DFT results

KScMo$_2$O$_8$ (P$\bar{3}$m1) | Meep, on r2SCAN with the gap of HSE06 | efficiency of a flat lens's zone at 532 nm 20.8 %